cubic Y4AuGa12 in Im-3m, no. 229 by r²SCAN -> Ep,mid/Ep,max of the three principal plasma energies 1, solar absorption efficiency of a flat surface 31 %, visible light transmittance of a film 200 nm thick 0.00 %, plasmonic figure of merit −ε′/ε″ at 555 nm 0.40, R(555 nm) 67 %, reflectance difference between polarizations at 555 nm 0 points
C40 niobium disilicide in P6_222, no. 180 by r²SCAN -> Ep,mid/Ep,max of the three principal plasma energies 0.77, solar absorption efficiency of a flat surface 50 %, visible light transmittance of a film 10 nm thick 16.7 %, plasmonic figure of merit −ε′/ε″ at 555 nm 0.00, R(555 nm) 52 %, reflectance difference between polarizations at 555 nm 5 points
tetragonal HfW7 in P4/mmm, no. 123 by r²SCAN -> Ep,mid/Ep,max of the three principal plasma energies 0.99, solar absorption efficiency of a flat surface 37 %, visible light transmittance of a film 10 nm thick 19 %, plasmonic figure of merit −ε′/ε″ at 633 nm 0.08, R(633 nm) 59 %, reflectance difference between polarizations at 633 nm 1 points
cubic CuZnSn in F-43m, no. 216 by r²SCAN -> Ep,mid/Ep,max of the three principal plasma energies 1, solar absorption efficiency of a flat surface 26 %, visible light transmittance of a film 10 nm thick 19 %, plasmonic figure of merit −ε′/ε″ at 633 nm 0.03, R(633 nm) 46 %, reflectance difference between polarizations at 633 nm 0 points
hexagonal Ti2GaO in P6_3/mmc, no. 194 by r²SCAN -> Ep,mid/Ep,max of the three principal plasma energies 0.75, solar absorption efficiency of a flat surface 43 %, visible light transmittance of a film 10 nm thick 21 %, plasmonic figure of merit −ε′/ε″ at 633 nm 0.15, R(633 nm) 62 %, reflectance difference between polarizations at 633 nm 16 points
Ni3Pd5 in P4/mmm by r²SCAN -> Ep,mid/Ep,max of the three principal plasma energies 1, solar absorption efficiency of a flat surface 27 %, visible light transmittance of a film 200 nm thick 0.00 %, plasmonic figure of merit −ε′/ε″ at 555 nm 0.79, R(555 nm) 69 %, reflectance difference between polarizations at 555 nm 3 points
triclinic Mo8O15N in P1, no. 1 by r²SCAN -> Ep,mid/Ep,max of the three principal plasma energies 0.87, solar absorption efficiency of a flat surface 60 %, visible light transmittance of a film 200 nm thick 2 %, plasmonic figure of merit −ε′/ε″ at 555 nm 0.00, R(555 nm) 18 %, reflectance difference between polarizations at 555 nm 10 points
tetragonal Fe3CoAl4 in I4/mmm, no. 139 by r²SCAN -> Ep,mid/Ep,max of the three principal plasma energies 0.83, solar absorption efficiency of a flat surface 44 %, visible light transmittance of a film 10 nm thick 31 %, plasmonic figure of merit −ε′/ε″ at 633 nm 0.16, R(633 nm) 54 %, reflectance difference between polarizations at 633 nm 4 points
trigonal Ba5C24F8 in P-3, no. 147 by r²SCAN -> Ep,mid/Ep,max of the three principal plasma energies 1, solar absorption efficiency of a flat surface 73 %, plasmonic figure of merit −ε′/ε″ at 555 nm 0.00, R(555 nm) 10 %, reflectance difference between polarizations at 555 nm 4 points